First-principles data

Calculations on TlRa2Br5 (space group No. 140) with r2SCAN+rVV10 yield a unit-cell volume of 1140 Å³ and a number of atoms in the cell of 32.
With r2SCAN+D3(BJ), we obtain for VSnSe2Te2 (space group No. 10) (remark: not the ground state; doubtful: it relaxed to a cell whose proportions differ from the given one's by over 8%) a unit-cell volume of 160.5 Å³, a number of formula units Z of 1 and a volume per atom of 26.74 Å³.